Formula  Symmetry  Theory  Mean Bader charge (Ag) [e]  Mean Bader charge (Ca) [e]  Mean Bader charge (La) [e]  Mean Bader charge (S) [e]
CaLaAgS3  Cmcm, no. 63  r2SCAN  0.20  1.57  1.88  -1.22